Calculations on the neutral point defect Ar_{i} in Mg14AlSn (space group No. 38) (periodic cell with 32 atoms) with r²SCAN yield an average DOS within approximately ±0.4 eV of the Fermi level of 0.359 states/eV per atom.
With r²SCAN+rVV10 shifted to the HSE06 gap, we obtain for KPb2CeSe4 (space group No. 10) a long-wavelength refractive index of 2.74, an optical dielectric constant of 7.50, a refractive index n (λ = 589 nm) of 3.00, a Δn (long-wavelength limit) of 0.125, a birefringence at a wavelength of 589 nm of 0.174 and a direct-transition absorption onset at α = 1 × 10⁴ cm⁻¹ of 2.49 eV.
With r²SCAN0, we obtain for CuAs2O4 (space group P42/mbc) a calculated minimum vertical gap between the valence and conduction bands of 5.18 eV.
Calculations on SrCaLa2Ir (space group No. 123) with r²SCAN yield an interband part of Im ε(ω) at a photon energy of 3 eV of 8.4 and an interband part of Im ε(ω) at a photon energy of 5 eV of 3.9.
Calculations on SrRh2GaGe (space group No. 129) with r²SCAN yield an incompressibility of 115 GPa.
Calculations on the point defect Cu_{Ga} in chalcopyrite CuGaSe2 (at the allowed chemical potentials that minimize its formation energy) with r²SCAN with HSE06 band edges yield a ΔE_f(q = -2) with the Fermi energy at the VBM of 1.83 eV.
Calculations on ordered PtSn0.5Si0.5 (space group No. 59) with r²SCAN yield a CIE L* of 80, an a* value of -1, a b* value of -1 and a C* value in CIELAB color space of 1.
Calculations on RbCoH4 (space group No. 12) with r²SCAN yield an electron band mass of 1.30 m_0.
Calculations on Cs2AlU3O12 (space group No. 166) with r²SCAN yield an optical absorption per unit volume of a small spherical particle in water between 400 and 700 nm of 2.2 μm²/μm³ and an optical absorption per unit volume of a small spherical particle in water between 700 and 1350 nm of 3.1 μm²/μm³.
Calculations on holes in the valence band of Bi2Ge3O9 (space group No. 176) with r²SCAN + SOC yield a thermoelectric power at room temperature and a carrier density of 1e+18 cm⁻³ of 558 μV/K, a thermoelectric power at room temperature and a carrier density of 1e+19 cm⁻³ of 361 μV/K, a thermoelectric power at room temperature and a carrier density of 1e+20 cm⁻³ of 177 μV/K and a thermoelectric power at room temperature and a carrier density of 1e+21 cm⁻³ of 50 μV/K.
Calculations on CsS(010) grown on Si(111) with r²SCAN+rVV10 with HSE06 band edges yield a valence band discontinuity ΔE_v (positive if higher in the film) of -0.98 eV and a conduction band discontinuity ΔE_c (positive if higher in the film) of 0.60 eV.
With HSE, we obtain for YAgF4 (space group No. 109) a calculated band gap E_g of 4.3 eV.